Simulation summary

When C substituting for O (site 3 of 4) in monoclinic LaTaO4 (P21/c) (3.12% C) is calculated with hybrid DFT (HSE06), the a is 7.663 Å, the cell parameter along the b axis is 5.539 Å, the c is 7.916 Å, the mean distance between the dopant and its 2 nearest neighbours is 2.154 Å and the lattice volume change on a per-atom basis is 0.790 %.

We ran r²SCAN+rVV10 on C14H10BrN3O3 (P1, no. 1) and found that its computed bandgap energy is 2.25 eV.

We ran DFT (r2SCAN) on Mn5Rh6As (Immm, no. 71) and found that its plasma frequency is 3.34 eV, its root-mean-square Fermi velocity is 3.44 ×10⁵ m/s, its ρ_0 × λ is 17.1 ×10⁻¹⁶ Ω m², its lowest free-carrier plasma energy is 2.83 eV, its ħω_p (max) is 3.62 eV and its resistivity–mean free path product along the best axis is 15.4 ×10⁻¹⁶ Ω m².

When CuGaMoO5 (P4/nmm) is calculated with DFT (r2SCAN), the computed smallest direct gap is 0.80 eV.

When MnFeIr2 (I-4m2) is calculated with hybrid DFT (HSE06), the lowest zone-centre optic mode frequency (negative when imaginary) is 115.5 cm⁻¹.

When CoPdPt2O6 (Cmmm, no. 65) (at 300 kelvin) is calculated with r²SCAN+U, the wavenumber below which vibrational modes carry 50% of the heat current is 73 cm⁻¹ and the wavenumber below which vibrational modes carry 90% of the heat current is 191 cm⁻¹.

We ran DFT (r2SCAN) on YAuZn (P-62m, no. 189) and found that its nearest-neighbour Au–Zn distance is 2.70 Å and its nearest-neighbour Y–Au distance is 2.98 Å.

We ran SevenNet-0 (machine-learned potential) on FeRu3Al4 (P4/mmm) and found that its formation energy per atom is -0.64 eV per atom.

We ran DFT (r2SCAN) on amorphous Co45Fe39Hf16 (remark: a learned potential made the glass) and found that its density ρ is 9.886 g/cm³, its mean coordination number is 12.6, its average bond length d_avg is 2.646 Å and its energy of formation from the elements is -0.0328 eV per atom.

When magnesium hafnate (R-3, no. 148) is calculated with DFT (r2SCAN), the stiffness matrix element C15 is -11.9 GPa.

When CaYbAgSi3 (Fmmm, no. 69) is calculated with DFT (r2SCAN), the cell volume per atom is 20.7 Å³/atom.

We ran hybrid DFT (HSE06) on Sn on Si's site next to interstitial K in alpha-quartz SiO2 (P3221) (remark: the host may rearrange around Sn_Si–K_i(0)) and found that its association energy for neutral pair from neutral constituents (isolated defects minus complex) is 2.84 eV.

When La4RuIr2 (C2/m, no. 12) is calculated with DFT (r2SCAN), the CIELAB lightness L* is 77, the CIE a* is 2, the CIE 1976 b* coordinate is -1 and the chroma C* is 2.

When Fe14RhIr (P4/mmm, no. 123) is calculated with DFT (r2SCAN), the abs(m_spin) on Rh (SOC) is 0.92 μ_B, the abs(m_spin) on Ir (SOC) is 0.69 μ_B and the net spin magnetisation including spin-orbit coupling is 39.82 μB per formula unit.

We ran HSEsol+SOC on Ti2NbAl3 (Cmmm) and found that its cell volume per atom is 15.8 Å³/atom.

When Cs3RbPu2Br9 (C2/m, no. 12) is calculated with r²SCAN+U, the computed electronic band gap E_g with SOC included is 0.00 eV.